DFT results

rock-salt KI by r²SCAN => unit cell volume 353.8 Å³, number of atoms in the cell 8
Hf₂Ta₂GaSi in C2 by PET-OMat-S (machine-learned potential) => conventional cell volume 213.8 Å³, number of formula units Z 2
KMnAs in P4/nmm by GGA-PBEsol => cell volume V (Z = 2) 139.5 Å³
V₂CrTi in P4/mmm by DFT-LDA => cell volume (4 atoms) 50.92 Å³
NaAuHfO₃ in Pmma by r²SCAN => volume of the unit cell 178.0 Å³, number of atoms in the cell 12
LaNiCuSi₂ in I4̄m2 by r²SCAN => unit cell volume 166.1 Å³, number of atoms in the cell 10
MgRuIn in Amm2 by HSE => unit cell volume (12 atoms) 202.6 Å³, volume per atom 16.89 Å³
Cu2CdSiS2Se2 in Fmm2 by r²SCAN => cell volume 661.6 Å³, number of formula units Z 4
Hf₄Nb₂C₃N₃ in Pm by GGA-PBE => volume of the conventional unit cell (12 atoms) 141.0 Å³, volume per atom 11.75 Å³
A-type Y2O3 in P-3m1 by GGA-PBEsol => unit cell volume 66.26 Å³, number of formula units Z 1
ordered PbS₀.₅Se₀.₅ in R3̄m by GGA-PBEsol => conventional cell volume (hexagonal axes, 12 atoms) 323.5 Å³, volume per atom 26.96 Å³
cubic perovskite SrFeO₃ by r²SCAN => volume of the conventional unit cell 56.15 Å³, number of atoms in the cell 5
Ba3Ga3Ge2SbO14 in P321 by GGA-PBEsol => volume of the unit cell (23 atoms) 332.9 Å³
CaMg₅Se₆ in C2/m by r²SCAN => unit-cell volume 514.4 Å³, number of atoms in the cell 24
Ba₂ZrS₂Te₂ in I4/mmm by GGA-PBEsol => cell volume 425.7 Å³, number of atoms in the cell 14
C15 LaRh₂ by HSEsol => volume of the unit cell (24 atoms) 429.8 Å³
Pd by GGA-PBEsol => unit cell volume 58.05 Å³, number of atoms in the cell 4, volume per atom 14.51 Å³
V₂Nb₂MoWP₆ in R3 by GGA-PBEsol => volume of the unit cell (hexagonal axes) 513.5 Å³, number of formula units Z 3
MgAuF₅ in P1̄ by r²SCAN => volume of the unit cell 95.48 Å³, number of atoms in the cell 7
VClF₂ in P4₂/mnm by r²SCAN => unit cell volume 238.4 Å³, number of atoms in the cell 16
LiReSbBi in I4/mmm by MACE-MPA-0 (machine-learned potential) => conventional cell volume (16 atoms) 356.1 Å³
Al₂BiPTe₄ in P2/m by GGA-PBEsol => conventional cell volume (Z = 1) 207.8 Å³
SrRhGa₅ in P4/mmm by r²SCAN => unit cell volume (Z = 1) 136.3 Å³
BaSn₂IF₅ in Pmma by r2SCAN+rVV10 => volume of the conventional unit cell 358.0 Å³, number of formula units Z 2, volume per atom 19.89 Å³
Cu₁₂Sb₄S₁₃ tetrahedrite by r²SCAN => conventional cell volume (Z = 2) 1093 Å³, volume per atom 18.85 Å³
Co₂FeAl in P4/mmm by TM => cell volume (4 atoms) 44.82 Å³
YHfSb in P4/nmm by PET-OMat-S (machine-learned potential) => cell volume V (6 atoms) 151.3 Å³
C₂H₁₀N₂Se₅ in P2₁2₁2 by rVV10 => unit-cell volume 571.8 Å³, number of formula units Z 2
Cs₂TlI₃ in P3̄m1 by r²SCAN => unit cell volume (6 atoms) 320.8 Å³, volume per atom 53.46 Å³
BaHo2ZnO5 in Pnma by RPBE => unit cell volume 519.5 Å³, number of formula units Z 4
Na₂RbRhCl₆ in R3 by r2SCAN+D3(BJ) => cell volume V (hexagonal axes) 782.9 Å³, number of atoms in the cell 30
NbPd2 in Immm by PET-OMat-S (machine-learned potential) => volume of the conventional unit cell 95.92 Å³, number of formula units Z 2